Q: What does r2SCAN meta-GGA give for the (0 0 1) face of T′-lanthanum cuprate (top layer a half-occupied layer of CuO2, then La)?
A: The energy of occupied surface states above the valence band maximum is 0.13 eV and the azimuthally averaged tensile surface stress is -1.6 N/m.

Q: What does r2SCAN meta-GGA give for the (1 -1 0) face of Na2ZrGe2O7 (P-1) (top layer O, then O)?
A: The energy of occupied surface states above the valence band maximum is 0.20 eV and the azimuthally averaged tensile surface stress is 1.5 N/m.

Q: What does r2SCAN+U give for the (11-20) face of LaMnSbO6 (P312) (top layer O, then O and O)?
A: The energy of occupied surface states above the valence band maximum is 0.71 eV, the unoccupied surface-state position below the conduction band edge is 0.51 eV and the azimuthally averaged tensile surface stress is 0.8 N/m.

Q: What does r2SCAN meta-GGA give for the (0 0 1) face of orthorhombic lanthanum scandate (top layer 2 O, then O)?
A: The energy of occupied surface states above the valence band maximum is 0.10 eV, the unoccupied surface-state position below the conduction band edge is 0.24 eV and the azimuthally averaged tensile surface stress is 2.7 N/m.

Task: estimate the r2SCAN meta-GGA result for the (0 1 0) face of Mg2GaSbN4 (Pmn2_1) (top layer Mg2N2, then GaSbN2).
Answer: energy of occupied surface states above the valence band maximum 0.11 eV and azimuthally averaged tensile surface stress -0.3 N/m

Q: What does r2SCAN meta-GGA give for the (0001) face of CaCu2S2 (P-3m1) (top layer Cu, then S)?
A: The energy of occupied surface states above the valence band maximum is 0.29 eV and the azimuthally averaged tensile surface stress is 0.2 N/m.

Q: What does r2SCAN+U give for the (1 0 -1) face of Fe2O2(TeO3) (P2_1/c) (top layer O, then O and Fe)?
A: The energy of occupied surface states above the valence band maximum is 0.37 eV and the azimuthally averaged tensile surface stress is 0.1 N/m.

Q: What does r2SCAN meta-GGA give for the (0 1 0) face of wollastonite (calcium metasilicate) (P-1) (top layer Si, then CaO)?
A: The energy of occupied surface states above the valence band maximum is 0.32 eV, the unoccupied surface-state position below the conduction band edge is 1.14 eV and the azimuthally averaged tensile surface stress is 0.4 N/m.

Q: What does r2SCAN meta-GGA give for the (001) surface of Pr2SiO4(CN2) (P-1) (ending in ON over Pr) (remark: 4f levels left out)?
A: The energy of occupied surface states above the valence band maximum is 0.15 eV and the azimuthally averaged tensile surface stress is 0.9 N/m.

Task: estimate the r2SCAN meta-GGA result for the (103) surface of Na3Ca2BiO6 (Fddd) (ending in O over Na3Ca2BiO4).
Answer: energy of occupied surface states above the valence band maximum 0.67 eV, unoccupied surface-state position below the conduction band edge 0.17 eV and azimuthally averaged tensile surface stress 1.3 N/m

Task: estimate the r2SCAN meta-GGA result for the (1 1 -1) face of monoclinic zirconium molybdate (C2/c) (top layer 2 O, then O).
Answer: energy of occupied surface states above the valence band maximum 0.28 eV and azimuthally averaged tensile surface stress 1.3 N/m

Q: What does r2SCAN meta-GGA give for the (1 0 0) face of Ca3C3Cl2 (Cmcm) (top layer Ca3C3Cl2, then Ca3C3Cl2)?
A: The energy of occupied surface states above the valence band maximum is 0.71 eV and the azimuthally averaged tensile surface stress is 0.3 N/m.

Task: estimate the r2SCAN meta-GGA result for the (2 1 0) face of GdBiO4 (P2_1/c) (top layer 2 O (out of 3 O), then O, O, O, O (out of 3 O) and O).
Answer: energy of occupied surface states above the valence band maximum 0.75 eV and azimuthally averaged tensile surface stress 0.0 N/m

Task: estimate the r2SCAN meta-GGA result for the (1 0 0) face of tantalum pentoxide (Ta2O5) (C2/m) (top layer O, then TaO).
Answer: energy of occupied surface states above the valence band maximum 1.32 eV and azimuthally averaged tensile surface stress 4.5 N/m

Task: estimate the r2SCAN meta-GGA result for the (1 1 0) face of yttrium orthovanadate (YVO4) (I4_1/amd) (top layer 2 O, then YV).
Answer: energy of occupied surface states above the valence band maximum 0.33 eV and azimuthally averaged tensile surface stress 1.7 N/m

Task: estimate the r2SCAN+rVV10 result for the (001) surface of BaYAuTeSe2 (Cmcm) (ending in half a plane of BaAuTe over Se).
Answer: energy of occupied surface states above the valence band maximum 0.56 eV and azimuthally averaged tensile surface stress 0.0 N/m

Task: estimate the r2SCAN meta-GGA result for the (1 0 1) face of Cs3MgH5 (I4/mcm) (top layer a half-occupied layer of H, then H and Cs).
Answer: energy of occupied surface states above the valence band maximum 0.35 eV and azimuthally averaged tensile surface stress 0.0 N/m

Q: What does r2SCAN meta-GGA give for the (11-1) surface of β-TaON (P21/c) (ending in O over N)?
A: The energy of occupied surface states above the valence band maximum is 0.24 eV and the azimuthally averaged tensile surface stress is 4.7 N/m.

Q: What does r2SCAN+rVV10 give for the (2 1 0) face of rock-salt barium selenide (top layer BaSe, then BaSe)?
A: The energy of occupied surface states above the valence band maximum is 0.19 eV and the azimuthally averaged tensile surface stress is 0.3 N/m.